Task: estimate the r²SCAN+SOC result for Sr2SnBi2 (Cmc21).
Answer: unit cell volume (Z = 4) 730.8 Å³